DFT results

r2SCAN+rVV10 predicts that Ca₄Se₃S in P2/c has a conduction-band density-of-states effective mass of 1.0 m_e, a CB effective density of states at 300 K of 2.6e+19 per cm³, an energy offset of the second conduction band from the first of 0.00 eV, a hole effective mass mh* of 0.79 m_e, a hole DOS effective mass of 1.2 m_e and an effective valence band density of states (300 K) of 3.1e+19 per cm³.